Simulation summary

| Formula | Space group | Case | Theory | Remark | Result |
|---|---|---|---|---|---|
| CoPtGeSi | Pmc2$_1$, orthorhombic | - | PBEsol+DMFT | - | highest long-lived on-site d-electron moment in the paramagnetic (PM) phase 0.098 Bohr magnetons; largest equal-time local magnetic moment of any d shell 1.334 Bohr magnetons; quasiparticle mass enhancement 1.180 |
| VFe$_2$Pd$_6$ | Fmmm, orthorhombic | (001) slab, 11.5 Å film | PBEsol+DMFT | - | highest long-lived on-site d-electron moment in the paramagnetic (PM) phase 2.846 Bohr magnetons; largest equal-time local magnetic moment of any d shell 2.970 Bohr magnetons |
| Sr$_2$CrNbO$_6$ | C2/m, monoclinic | +2% uniaxial strain along [010] | PBEsol+DMFT | not the ground state | highest long-lived on-site d-electron moment in the paramagnetic (PM) phase 2.885 Bohr magnetons; largest equal-time local magnetic moment of any d shell 3.043 Bohr magnetons |
| CoNi$_6$Sb | P4/mmm, tetragonal | +0.5% biaxial strain in the (110) plane | PBEsol+DMFT | - | highest long-lived on-site d-electron moment in the paramagnetic (PM) phase 1.533 Bohr magnetons; largest equal-time local magnetic moment of any d shell 1.845 Bohr magnetons |